Formula	Symmetry	Case	Theory	Remark	Result
ordered Hf0.5Ti0.5SSe	-	nanosheet, both in-plane lattice constants changed by -0.8%	PET-OMat-S (machine-learned potential)	-	energy difference ΔE with respect to the unstrained lattice 1.203 meV per atom; avg. in-plane σ_2D (tension > 0) -0.665 N/m
hexagonal diamond Si	-	under +0.75% shear between [1-100] and [11-20]	RPBE	-	energy difference ΔE with respect to the unstrained lattice 0.241 meV per atom; shearing stress (τ) 0.496 GPa
Ta2NbN3	R32, no. 155	biaxial ε_∥ = +3.6%, (0001) plane	MACE-MPA-0 (machine-learned potential)	-	energy difference ΔE with respect to the unstrained lattice 68.64 meV per atom; average of the two in-plane principal stresses (tension taken as positive) 26.70 GPa
HfSiC2	R3m	-1.2% biaxial strain in the (0001) plane	MACE-MPA-0 (machine-learned potential)	-	energy difference ΔE with respect to the unstrained lattice 3.055 meV per atom; average of the two in-plane principal stresses (tension taken as positive) -3.102 GPa
2H-SiC	-	uniaxially strained by -3% along [1-100]	DFT (PBE)	-	energy difference ΔE with respect to the unstrained lattice 14.31 meV per atom; longitudinal stress in uniaxial tension (+) or compression (−) -14.55 GPa
ordered ZnS0.5Te0.5	R3m, no. 160	(0001) biaxial strain, ε_∥ = +2.25%, ε_⊥ = 0	PBE+D3(BJ)	-	energy difference ΔE with respect to the unstrained lattice 8.798 meV per atom; average of the two in-plane principal stresses (tension taken as positive) 2.835 GPa
rock-salt TiC	-	biaxial ε_∥ = +1.2%, (001) plane	GFN1-xTB (tight binding)	-	energy difference ΔE with respect to the unstrained lattice 4.374 meV per atom; average of the two in-plane principal stresses (tension taken as positive) 5.632 GPa
NiSi3P4	I-42m, no. 121	biaxial ε_∥ = +1%, (001) plane	DFT (r2SCAN)	-	energy difference ΔE with respect to the unstrained lattice 1.975 meV per atom; average of the two in-plane principal stresses (tension taken as positive) 1.857 GPa
wurtzite ZnO	P63mc	-0.5% biaxial strain in the (0001) plane	PW91	-	energy difference ΔE with respect to the unstrained lattice 0.532 meV per atom; average of the two in-plane principal stresses (tension taken as positive) -1.091 GPa
BN	Fmm2, no. 42	(010) biaxial strain, ε_∥ = +1%, ε_⊥ = 0	vdW-DF-cx	-	energy difference ΔE with respect to the unstrained lattice 5.854 meV per atom; average of the two in-plane principal stresses (tension taken as positive) 10.41 GPa
CdSnO3	C2/m, no. 12	biaxial ε_∥ = +2.4%, (100) plane	MACE-MPA-0 (machine-learned potential)	-	energy difference ΔE with respect to the unstrained lattice 5.957 meV per atom; average of the two in-plane principal stresses (tension taken as positive) 2.641 GPa
rock-salt NaCl	Fm-3m	-1.5% biaxial strain in the (001) plane	DFT (r2SCAN)	-	energy difference ΔE with respect to the unstrained lattice 3.269 meV per atom; average of the two in-plane principal stresses (tension taken as positive) -1.167 GPa
La3ScO6	R3, no. 146	biaxial ε_∥ = +1.6%, (0001) plane	PET-OMAD-S+D3(BJ) (machine-learned potential)	-	energy difference ΔE with respect to the unstrained lattice 5.205 meV per atom; average of the two in-plane principal stresses (tension taken as positive) 3.002 GPa
ZnSe	-	biaxial ε_∥ = -1%, (001) plane	DFT (r2SCAN)	-	energy difference ΔE with respect to the unstrained lattice 1.419 meV per atom; average of the two in-plane principal stresses (tension taken as positive) -0.858 GPa
gray tin (Sn)	-	biaxial ε_∥ = +2.25%, (110) plane	PET-OMAD-S (machine-learned potential)	-	energy difference ΔE with respect to the unstrained lattice 8.029 meV per atom; average of the two in-plane principal stresses (tension taken as positive) 1.568 GPa
WC-type ZrTe	-	uniaxially strained by -1.2% along [0001]	DFT (r2SCAN)	-	energy difference ΔE with respect to the unstrained lattice 1.422 meV per atom; longitudinal stress in uniaxial tension (+) or compression (−) -1.621 GPa
Al	-	(001) biaxial strain, ε_∥ = +1.5%, ε_⊥ = 0	PBE+D4	doubtful: the k-mesh, or the interpolation on it, may be too coarse	energy difference ΔE with respect to the unstrained lattice 5.100 meV per atom; average of the two in-plane principal stresses (tension taken as positive) 3.130 GPa
Au	-	biaxial ε_∥ = +1%, (001) plane	DFT (PBE)	doubtful	energy difference ΔE with respect to the unstrained lattice -0.480 meV per atom
Ga2AlAs3	P3m1	+2.4% biaxial strain in the (0001) plane, other dimensions held	DFT (PBEsol)	-	energy difference ΔE with respect to the unstrained lattice 13.61 meV per atom; average of the two in-plane principal stresses (tension taken as positive) 3.791 GPa
α-GeTe	R3m, no. 160	biaxial ε_∥ = -3%, (0001) plane	PET-OMAD-S (machine-learned potential)	-	energy difference ΔE with respect to the unstrained lattice 11.10 meV per atom; average of the two in-plane principal stresses (tension taken as positive) -2.286 GPa
MgO	Fm-3m	-1% biaxial strain in the (110) plane	DFT (PBEsol)	-	energy difference ΔE with respect to the unstrained lattice 2.321 meV per atom; average of the two in-plane principal stresses (tension taken as positive) -3.994 GPa
CdHgZnTe3	Imm2	-1.5% biaxial strain in the (001) plane	DFT (PBEsol)	-	energy difference ΔE with respect to the unstrained lattice 2.293 meV per atom; average of the two in-plane principal stresses (tension taken as positive) -0.742 GPa
antifluorite K2Te	-	uniaxially strained by -1% along [001]	PET-OMat-S+D3(BJ) (machine-learned potential)	-	energy difference ΔE with respect to the unstrained lattice 0.263 meV per atom; longitudinal stress in uniaxial tension (+) or compression (−) -0.196 GPa
B6P	R-3m, no. 166	biaxial ε_∥ = -1.2%, (0001) plane	PET-OMat-S (machine-learned potential)	-	energy difference ΔE with respect to the unstrained lattice 4.242 meV per atom; average of the two in-plane principal stresses (tension taken as positive) -6.591 GPa
AlBP2	P-4m2, no. 115	uniaxially strained by -1% along [100]	PBE+D3	-	energy difference ΔE with respect to the unstrained lattice 1.030 meV per atom; longitudinal stress in uniaxial tension (+) or compression (−) -2.067 GPa
ScGaAlN3	I4mm, no. 107	under +4.5% shear between [110] and [001]	PET-MAD-S 1.6 (machine-learned potential)	-	energy difference ΔE with respect to the unstrained lattice 12.24 meV per atom; shearing stress (τ) 8.981 GPa
SrMg2N2	P-3m1, no. 164	uniaxially strained by -0.8% along [11-20]	DFT (PBEsol)	-	energy difference ΔE with respect to the unstrained lattice 0.510 meV per atom; longitudinal stress in uniaxial tension (+) or compression (−) -1.369 GPa
hexagonal graphite (C)	-	under +4.5% shear between [1-100] and [11-20]	rev-vdW-DF2	-	energy difference ΔE with respect to the unstrained lattice 22.84 meV per atom; shearing stress (τ) 19.29 GPa
cubic perovskite KTaO3	-	biaxial ε_∥ = -1%, (001) plane	LAK	-	energy difference ΔE with respect to the unstrained lattice 4.735 meV per atom; average of the two in-plane principal stresses (tension taken as positive) -5.317 GPa
B19 WIr	-	biaxial ε_∥ = +1.5%, (001) plane	PET-OMat-S (machine-learned potential)	-	energy difference ΔE with respect to the unstrained lattice 13.33 meV per atom; average of the two in-plane principal stresses (tension taken as positive) 9.242 GPa
rock-salt SrTe	Fm-3m, no. 225	ε = -3% along [001], all other strain components zero	PET-MAD-S 1.6+D3(BJ) (machine-learned potential)	-	energy difference ΔE with respect to the unstrained lattice 10.20 meV per atom; longitudinal stress in uniaxial tension (+) or compression (−) -3.186 GPa
GaAlN2	P3m1	+2% biaxial strain in the (11-20) plane, other dimensions held	SevenNet-0 (machine-learned potential)	-	energy difference ΔE with respect to the unstrained lattice 11.69 meV per atom; average of the two in-plane principal stresses (tension taken as positive) 8.085 GPa